Simulation summary

With rVV10, we obtain for Au2BrI in P42cm, no. 101 a unit cell volume (8 atoms) of 243.7 Å³ and a volume per atom of 30.46 Å³. Calculations on ZrPtSe3Te in P3m1, no. 156 with vdW-DF2 yield a unit cell volume (6 atoms) of 170.3 Å³ and a volume per atom of 28.39 Å³. With r2SCAN, we obtain for ScNiIn2 in I4/mmm a unit cell volume (16 atoms) of 302.7 Å³. Calculations on RaNi2GeP in P4/nmm, no. 129 with r2SCAN yield a unit cell volume (Z = 2) of 202.7 Å³. With r2SCAN, we obtain for LaBiGa2O6 in Imm2, no. 44 a unit cell volume of 235.4 Å³ and a number of formula units Z of 2. With r2SCAN, we obtain for Tc3Ni in P63/mmc, no. 194 a unit cell volume (Z = 2) of 105.4 Å³ and a volume per atom of 13.18 Å³. Calculations on Ga2CuIn in P4/mmm, no. 123 with vdW-DF-C09 yield a unit cell volume (Z = 1) of 71.79 Å³ and a volume per atom of 17.95 Å³. Calculations on Zn2SnPbSb4 in I-4, no. 82 with PBEsol yield a unit cell volume of 507.0 Å³ and a number of formula units Z of 2. Calculations on YVRu2 in P4/mmm, no. 123 with r2SCAN yield a unit cell volume (Z = 1) of 65.40 Å³. Calculations on Hf3SnC2 in P-3m1, no. 164 with r2SCAN yield a unit cell volume of 219.2 Å³ and a number of formula units Z of 2. With r2SCAN+U, we obtain for AlCrF6 in P312, no. 149 a unit cell volume (8 atoms) of 82.72 Å³. Calculations on Mg2SnTe2I2 in P-3m1, no. 164 with r2SCAN+rVV10 yield a unit cell volume (7 atoms) of 222.0 Å³.